compound	space group	method	result
BaRu₂O₆	P-31m, no. 162	DFT-HSE06	optical permittivity ε_opt 6.19; optical index n 2.49; refractive index anisotropy (Δn) 0.909; sub-bandgap reflectance 0.182; optical polarizability 20.3 Å³ per formula unit
Ba₂Sc₂O₅	Pbam, no. 55	DFT-r2SCAN	optical permittivity ε_opt 4.10; ionic contribution to the dielectric constant 13.6; optical index n 2.03; refractive index anisotropy (Δn) 0.023; sub-bandgap reflectance 0.115; optical polarizability 17.1 Å³ per formula unit
SrRhRuO₆	P312, no. 149	DFT-HSE06	optical permittivity ε_opt 9.53; optical index n 3.09; refractive index anisotropy (Δn) 1.658; sub-bandgap reflectance 0.261; optical polarizability 21.8 Å³ per formula unit
MnPtSbO6	Pc	DFT-HSE06	optical permittivity ε_opt 5.89; optical index n 2.43; refractive index anisotropy (Δn) 0.211; sub-bandgap reflectance 0.173; optical polarizability 14.6 Å³ per formula unit